Within r²SCAN, Al$_5$Co$_4$Ru in Cmmm (biaxially strained by -2.4% in the (001) plane) is found to have a largest Ru–ligand distance in the first coordination shell of 2.496 angstrom and an out-of-plane strain ε$_⊥$ for the (001) orientation of 1.825 %.